DFT results

monoclinic K2SnCl6, conduction electrons by r2SCAN with spin–orbit coupling => highest power factor over relaxation time (300 K) 3.2 ×10¹⁰ W/(m K² s), highest power factor over relaxation time (600 K) 8.8 ×10¹⁰ W/(m K² s), highest power factor over relaxation time (900 K) 14 ×10¹⁰ W/(m K² s)
Ba4P2O in Cmce, conduction electrons by HSE06 with spin–orbit coupling => highest power factor over relaxation time (300 K) 3.6 ×10¹⁰ W/(m K² s), highest power factor over relaxation time (600 K) 9.1 ×10¹⁰ W/(m K² s), highest power factor over relaxation time (900 K) 16 ×10¹⁰ W/(m K² s)
fluorite ZrO2, conduction electrons by r2SCAN with spin–orbit coupling => highest power factor over relaxation time (300 K) 8.7 ×10¹⁰ W/(m K² s), highest power factor over relaxation time (600 K) 25 ×10¹⁰ W/(m K² s), highest power factor over relaxation time (900 K) 56 ×10¹⁰ W/(m K² s)
ZnPt3O6 in Cmmm, conduction electrons by HSE06 with spin–orbit coupling => highest power factor over relaxation time (with a coefficient of at least 100 microvolt per K, 300 K) 17 ×10¹⁰ W/(m K² s)
InTeS in P2_1/c, p-type conduction by HSE06 with spin–orbit coupling => highest power factor over relaxation time (300 K) 35 ×10¹⁰ W/(m K² s), highest power factor over relaxation time (600 K) 65 ×10¹⁰ W/(m K² s), highest power factor over relaxation time (900 K) 82 ×10¹⁰ W/(m K² s)
ZnBeTe2 in I-42d, conduction electrons by r2SCAN with spin–orbit coupling => highest power factor over relaxation time (300 K) 16 ×10¹⁰ W/(m K² s), highest power factor over relaxation time (600 K) 57 ×10¹⁰ W/(m K² s), highest power factor over relaxation time (900 K) 110 ×10¹⁰ W/(m K² s)
CaGaTaO5 in C2/c, conduction electrons by r2SCAN with spin–orbit coupling => highest power factor over relaxation time (300 K) 7.7 ×10¹⁰ W/(m K² s), highest power factor over relaxation time (600 K) 23 ×10¹⁰ W/(m K² s), highest power factor over relaxation time (900 K) 39 ×10¹⁰ W/(m K² s)
YHSe in P-6m2, p-type conduction by r2SCAN with spin–orbit coupling => highest power factor over relaxation time (with a coefficient of at least 100 microvolt per K, 900 K) 14 ×10¹⁰ W/(m K² s)